MgLi2C2O6 (space group R-3); DFT (PBE); unit cell volume (hexagonal axes, Z = 3) 318.9 Å³
PdTiSi (space group P-6m2); vdW-DF; unit-cell volume (3 atoms) 46.60 Å³; volume per atom 15.53 Å³
Mo4SiGe (space group Pmc21); DFT (PBEsol); unit cell volume (12 atoms) 176.2 Å³
Hg4CdSeTe4 (space group Imm2); PET-OMAD-S (machine-learned potential); cell volume V 667.2 Å³; number of atoms in the cell 20
Bi2TbLi3 (space group P-3m1); DFT (PBEsol); cell volume (Z = 1) 133.4 Å³
Y2Zn2Pb (space group P4/mbm); DFT (PBEsol); unit cell volume 224.9 Å³; number of atoms in the cell 10
LaTaO4 (space group P-4m2); SevenNet-0 (machine-learned potential); unit cell volume (Z = 1) 74.71 Å³
Al4TaHf (space group F-43m); DFT (r2SCAN); cell volume (Z = 4) 390.7 Å³
TaHgS2 (space group P63/mmc); DFT (r2SCAN); cell volume 180.6 Å³; number of atoms in the cell 8
rock-salt ZrC (space group Fm-3m); WC; cell volume V (Z = 4) 102.6 Å³
B2 RhY (space group Pm-3m); DFT (PBEsol); volume of the unit cell (Z = 1) 38.71 Å³
MgSnN2 (space group Pna21); r2SCAN+rVV10; cell volume V 221.3 Å³; number of atoms in the cell 16
Al4P2AsSb (space group Pmm2); CHGNet 0.3.0+D3(BJ) (machine-learned potential); volume of the unit cell 178.8 Å³; number of formula units Z 1
Cd4Pd4SrBa5 (space group C2/m); DFT (PBEsol) (remark: doubtful: it relaxed to a cell whose proportions differ from the given one's by over 8%); unit-cell volume (28 atoms) 846.4 Å³
AuGaAl (space group F-43m); DFT (PBE); volume of the conventional unit cell (Z = 4) 228.8 Å³
Ba2NpVO6 (space group C2/m); r2SCAN+U; unit cell volume 291.4 Å³; number of formula units Z 2
Co3Nb4 (space group P6/mmm); HISS; cell volume V (7 atoms) 99.03 Å³
CsCl-type RuV; rev-vdW-DF2; unit cell volume (Z = 1) 26.66 Å³
SnVTa (space group Imma); N12; unit-cell volume 204.7 Å³; number of formula units Z 4
PdBaF5 (space group P-1); DFT (r2SCAN); cell volume V 207.6 Å³; number of formula units Z 2
ordered HgS0.5Te0.5 (space group P3m1); DFT (PBEsol); unit cell volume 119.8 Å³; number of atoms in the cell 4
PbHfO3 (lead hafnate) (space group I4/m); DFT (PBEsol); unit cell volume (Z = 8) 663.2 Å³; volume per atom 16.58 Å³
aragonite-type strontium carbonate; SCAN; volume of the unit cell 253.6 Å³; number of formula units Z 4
ZrMg3 (space group P-6m2); DFT (PBEsol); unit cell volume (Z = 1) 87.41 Å³